DFT-r2SCAN run on PbI2, sheet, -0.5% biaxial strain in its plane finished: orientationally averaged effective hole mass (harmonic average) = 1.237 m_0, E_strain = 0.217 meV atom⁻¹, average in-plane stress (tensile positive) = -0.100 N/m
DFT-r2SCAN run on K4LiI5 [R-3m] finished: orientationally averaged effective hole mass (harmonic average) = 5.077 m_0
r²SCAN+D3(BJ) run on C6H6Se4 [P2_1], at 0.5 GPa (remark: doubtful) finished: orientationally averaged effective hole mass (harmonic average) = 1.667 m_0
rVV10 run on CI2Se4 [Pna2_1], at 2 GPa finished: orientationally averaged effective hole mass (harmonic average) = 1.538 m_0
PBEsol+SOC run on TaYCdSrO6 [F-43m] finished: orientationally averaged effective hole mass (harmonic average) = 0.600 m_0
rSCAN run on AuCaSrP [F-43m] finished: orientationally averaged effective hole mass (harmonic average) = 0.157 m_0
DFT-r2SCAN run on Cd3ZnS3Se [Pm] finished: orientationally averaged effective hole mass (harmonic average) = 0.401 m_0
SCAN run on Al2TeSe4 [C2/m] finished: orientationally averaged effective hole mass (harmonic average) = 0.735 m_0
DFT (LDA) run on NbFeAs [F-43m] finished: orientationally averaged effective hole mass (harmonic average) = 0.879 m_0
TASK run on Cs2TeI4 [I4/mmm] (remark: doubtful) finished: orientationally averaged effective hole mass (harmonic average) = 7.673 m_0
AM05 run on ordered Mg0.5Hg0.5GeP2 [I-4] finished: orientationally averaged effective hole mass (harmonic average) = 0.198 m_0
DFT-r2SCAN run on Cu3K2RbP2 [R-3m], ε_[11-20] = +0.75%, uniaxial finished: orientationally averaged effective hole mass (harmonic average) = 0.838 m_0, E_strain = 0.125 meV atom⁻¹, σ (uniaxial, tension positive) = 0.224 GPa
DFT-PBEsol run on Li14P2N6O3 [P-3], biaxial ε∥ = -1.2%, (0001) plane (remark: doubtful) finished: orientationally averaged effective hole mass (harmonic average) = 2.244 m_0
r²SCAN+D3(BJ) run on ordered Sn0.5Ge0.5S0.5Se1.5 [P3m1] finished: orientationally averaged effective hole mass (harmonic average) = 0.437 m_0
N12-SX run on ordered Cs1.5Na1.5As [R-3m] (remark: doubtful) finished: orientationally averaged effective hole mass (harmonic average) = 1.628 m_0
TASK run on ordered KLiMg0.5Zn0.5Te2 [Cm] finished: orientationally averaged effective hole mass (harmonic average) = 0.755 m_0
DFT-r2SCAN run on ordered Hg0.5Zn0.5Se0.5Te0.5 [C2], P1 site ordering, fraction of unlike pairs = 50% finished: orientationally averaged effective hole mass (harmonic average) = 0.103 m_0, relative energy vs. Cc ordering = 17.13 meV atom⁻¹
PBEsol+D4+SOC run on AgK4RbSb2 [R-3m] finished: orientationally averaged effective hole mass (harmonic average) = 0.704 m_0, Voigt–Reuss–Hill shear modulus = 6.30 GPa, aggregate Young's modulus Y (VRH) = 16.88 GPa, elastic constant C11 = 33.63 GPa, elastic constant C12 = 13.20 GPa
OFR2 run on TiSiC2 [P3m1] finished: orientationally averaged effective hole mass (harmonic average) = 0.399 m_0
SCAN run on In2Al2P3Sb [Pmm2] (remark: doubtful) finished: orientationally averaged effective hole mass (harmonic average) = 0.315 m_0
HSE06+D3(BJ) run on C7H8O2Te [P-1] (remark: doubtful) finished: orientationally averaged effective hole mass (harmonic average) = 2.129 m_0
DFT-r2SCAN run on ZrSnO3 [Amm2], biaxial ε∥ = +0.5%, (010) plane finished: orientationally averaged effective hole mass (harmonic average) = 0.587 m_0, E_strain = 0.308 meV atom⁻¹, mean in-plane stress (negative in compression) = 0.899 GPa
DFT-r2SCAN run on Ga4HgAs4S [R3m], biaxial ε∥ = -1.2%, (10-10) plane finished: orientationally averaged effective hole mass (harmonic average) = 0.127 m_0, E_strain = 3.260 meV atom⁻¹, mean in-plane stress (negative in compression) = -1.812 GPa
SG4 run on ordered SrHf0.5Ti0.5O3 [I4/m], sheared by +1.5% between the [001] and [110] axes (remark: doubtful) finished: orientationally averaged effective hole mass (harmonic average) = 1.741 m_0
GAM run on ZnBeSi2As4 [I-4] finished: orientationally averaged effective hole mass (harmonic average) = 0.207 m_0
GLLB-SC run on BeCuGaSe3 [Cc], -0.5% biaxial strain in the (001) plane finished: orientationally averaged effective hole mass (harmonic average) = 0.415 m_0
DFT-PBEsol run on AuLaS2O [P2_1] (remark: doubtful) finished: orientationally averaged effective hole mass (harmonic average) = 1.655 m_0
DFT-HSE06 run on GaHg2CuS4 [I-42m] finished: orientationally averaged effective hole mass (harmonic average) = 0.322 m_0
DFT-PBEsol run on ordered Ga0.5In0.5AlO3 [P-3m1] finished: orientationally averaged effective hole mass (harmonic average) = 1.454 m_0, Voigt–Reuss–Hill shear modulus = 94.31 GPa, aggregate Young's modulus Y (VRH) = 245.1 GPa, elastic constant C11 = 318.1 GPa, elastic constant C12 = 174.8 GPa
SCAN run on rhombohedral boron nitride finished: orientationally averaged effective hole mass (harmonic average) = 0.923 m_0
rev-vdW-DF2 run on CsRb2InI6 [R3] (remark: doubtful) finished: orientationally averaged effective hole mass (harmonic average) = 5.325 m_0
DFT-PBEsol run on ZnCd5S2Te4 [Cm], biaxial ε∥ = -1.5%, (001) plane finished: orientationally averaged effective hole mass (harmonic average) = 0.160 m_0, E_strain = 3.842 meV atom⁻¹, mean in-plane stress (negative in compression) = -1.265 GPa